Simulation summary

Crystal & Space group & Case & Theory & Remark & Result \\
\hline
orthorhombic Sr$_2$Bi$_2$O$_7$ & #74 & vacant bismuth site, Wyckoff position 4d (0.25, 0.25, 0.75), chemical potentials set by the host's decomposition products & r2SCAN with HSE06 band edges & further charges may be stable & defect formation energy ΔH$_D$,q (q = +3, E$_F$ = E$_V$) 0.91 eV; defect formation energy ΔH$_D$,q (q = +2, E$_F$ = E$_V$) 2.40 eV \\
triclinic ordered Ge$_{0.3125}$Si$_{0.6875}$ & #1 & boron dopant on a germanium site, Wyckoff position 1a at (0, 0, 0), chemical potentials most favourable to the defect & r2SCAN with HSE06 band edges & - & defect formation energy ΔH$_D$,q (q = 0, E$_F$ = E$_V$) 1.19 eV; defect formation energy ΔH$_D$,q (q = -1, E$_F$ = E$_V$) 1.22 eV \\
chalcopyrite MgSnAs2 & I-42d & Al on Sn's site, in the growth that favours it most & r2SCAN+rVV10 with HSE06 band edges & - & defect formation energy ΔH$_D$,q (q = 0, E$_F$ = E$_V$) 1.12 eV; defect formation energy ΔH$_D$,q (q = -1, E$_F$ = E$_V$) 1.15 eV \\